DFT results

formula, space group, method, energy of formation [eV/atom]
IrPdMg₂, Fm3̄m, PET-MAD-S 1.6 (machine-learned potential), -0.5
Ca2MgPd4Ga3, P-4m2, r2SCAN, -0.7
MgPd₂Al, Fm3̄m, PET-OMat-S (machine-learned potential), -0.8
La₁₀In₃Sn₃, P6̄2m, r2SCAN, -0.7